First-principles data

monoclinic Lu2WO6 (001)/rhombohedral BiAlO3 (11-20) heterointerface; r²SCAN+rVV10 with HSE06 band edges; valence-band offset (Lu2WO6 minus BiAlO3): -0.556 eV; conduction-band offset (Lu2WO6 minus BiAlO3): 0.506 eV
AgBiSeS [P63mc]; r²SCAN+rVV10; effective mass of electrons in the (001) plane: 0.13 mₑ; effective electron mass in the c direction: 17 mₑ
Ga2RhNb [P4/mmm]; DFT (r2SCAN); bare plasma frequency ωpl: 5.03 eV; square root of the mean-square Fermi velocity: 5.98 ×10⁵ m/s; ρ0λ product: 12.8 ×10⁻¹⁶ Ω m²; smallest intraband plasma frequency: 4.86 eV; Drude plasma energy (maximum over directions): 5.11 eV; electrical resistivity times electron mean free path (ρ·λ) for transport along the best axis: 12.6 ×10⁻¹⁶ Ω m²
silicon pyrophosphate [P63/m], vacant Si site; r²SCAN with HSE06 band edges; trap level Et − Ev (+1/+2): 0.45 eV; trap depth Ec − Et (+1/+2): 7.74 eV; trap level Et − Ev (0/+1): 1.61 eV; trap depth Ec − Et (0/+1): 6.57 eV; trap level Et − Ev (-1/0): 2.46 eV; trap depth Ec − Et (-1/0): 5.72 eV
TiSrTeO6 [P-31c]; DFT (r2SCAN); energy separation between the two highest valence bands: 0.00 eV
ZrSnO3 [R-3], isolated sheet, N = 3 layers; rVV10; energy of cleavage: 0.3 J m⁻²
ScMg3O4 [Pm-3m]; r²SCAN, from the optical spectrum; free-carrier plasma frequency ωp: 4.00 eV
LiNbO3-type magnesium titanate, Co-for-Mg substitution; hybrid DFT (HSE06); trap level Et − Ev (+2/+3): 0.12 eV; trap depth Ec − Et (+2/+3): 4.99 eV; trap level Et − Ev (+1/+2): 0.98 eV; trap depth Ec − Et (+1/+2): 4.13 eV; trap level Et − Ev (0/+1): 1.91 eV; trap depth Ec − Et (0/+1): 3.20 eV
GaTi6Ge [P-6m2]; DFT (r2SCAN); mean Bader atomic volume of titanium: 13.7 Å^3; mean Bader atomic volume of gallium: 22.2 Å^3; mean Bader atomic volume of germanium: 23.7 Å^3
GeH2ClI [Pna21], pressurized to 2 GPa; r²SCAN0; calculated lowest direct band-gap energy E_dir: 5.356 eV
MoGaMnO6 [P42nm]; r²SCAN+SOC; m_orb(Mn) for M ∥ c: -0.016 Bohr magnetons; m_orb(Mo) for M ∥ c: -0.039 Bohr magnetons; mL(Mn) with spins along the a direction: -0.018 Bohr magnetons; mL(Mo) with spins along the a direction: -0.030 Bohr magnetons
SrTi(AsO4)2 [C2/m]; DFT (r2SCAN); Vzz(Sr): -7.70 ×10²¹ V/m²; η of the EFG at Sr: 0.49; modulus of the strontium nuclear quadrupole coupling e²Qq/h: 56.8 MHz; highest ν_NQR(Sr): 9.28 MHz; Vzz(Ti): -4.70 ×10²¹ V/m²; η of the EFG at Ti: 0.14
Pd9ZnSb2 [P4/mmm], 121Sb Mössbauer spectrum; DFT (r2SCAN); Sb IS vs. InSb: 0.39 mm/s; Sb quadrupole interaction eQV_zz: -0.27 mm/s; Vzz(Sb): 0.62 ×10²¹ V/m²; η of the EFG at Sb: 0.00
Ag4Ga5Al [P2/m]; DFT (r2SCAN); electronic DOS at the Fermi energy: 0.29 per eV per atom
Al3Zr4C6 [P63/mmc]; DFT (r2SCAN); net magnetic moment μ: 0.0 μB/atom
C16H22O8 [P-1], pressurized to 1 GPa; GW (G₀W₀@r²SCAN); calculated lowest direct band-gap energy E_dir: 5.341 eV
Ca2NpF8 [I4/mmm]; DFT (r2SCAN); saturation magnetic polarisation Js: 0.21 T
InZr2N [P63/mmc], neutral vacant Zr site, at the Zr-rich extreme; DFT (r2SCAN); formation energy: 2.9 eV
ZrLiNaF6 [P312]; vdW-DF3-opt2; V/N: 13 Å³ per atom
ZnCaLi2Rb2Se4 [C222]; DFT (PBEsol); formation energy: -1.2 eV/atom
Na2SnGe2O8H2 [P-1]; DFT (r2SCAN); mean Bader atomic volume of sodium: 8.2 Å^3; mean Bader atomic volume of tin: 9.8 Å^3; mean Bader atomic volume of germanium: 7.8 Å^3; mean Bader atomic volume of oxygen: 16.1 Å^3; mean Bader atomic volume of hydrogen: 2.8 Å^3
Dy3NS3 [Pnma]; DFT (r2SCAN); CBM effective mass: 0.52 mₑ
tetragonal ZnSb2O6 (100)/cubic RuGe (100) heterointerface; r²SCAN+rVV10 with HSE06 band edges; valence-band offset (ZnSb2O6 minus RuGe): -2.91 eV; conduction-band offset (ZnSb2O6 minus RuGe): -0.64 eV
layered perovskite distrontium iridium tetroxide; DFT (r2SCAN); formation energy: -2.2 eV/atom
Pt12Mn3Si [P4/mmm]; DFT (r2SCAN); η of the EFG at Si: 0.00
NpSm2Tl2S6 [C2/m]; r²SCAN+rVV10 shifted to the HSE06 gap (remark: 4f levels left out); calculated energy difference ΔE (absorption onset minus band gap): 0.40 eV; direct absorption edge (α = 10 μm⁻¹): 3.39 eV; direct absorption coefficient at 589 nm: 0.00 per μm; ideal PCE at 0.5 μm absorber thickness (direct transitions only): 9.2 %
RuYNaH6 [F-43m], T/K = 600; DFT (r2SCAN); 50% quantile of the κL-weighted phonon frequency distribution: 99 cm-1; 90% quantile of the κL-weighted phonon frequency distribution: 149 cm-1
Pd4AuSb [C2/m]; DFT (r2SCAN); interband contribution to ε2 at 3 eV: 9.5; interband contribution to ε2 at 5 eV: 6.3
lithium nitride hydride [I41/a], conduction-band electrons; r²SCAN+SOC; maximum S²σ/τ at 300 K: 19 ×10¹⁰ W/(m K² s); maximum S²σ/τ at 600 K: 43 ×10¹⁰ W/(m K² s); maximum S²σ/τ at 900 K: 67 ×10¹⁰ W/(m K² s)
MoLiCs2Br6 [Fm-3m]; r²SCAN+U+rVV10; largest sphere-integrated spin magnetic moment: 2.32 Bohr magnetons
NbTi5O12 [C2/m]; hybrid DFT (HSE06); calculated VBM–CBM gap: 0.0 eV
VBeCsO4 [Pnma]; DFT (r2SCAN); energy separation between the two highest valence bands: 0.00 eV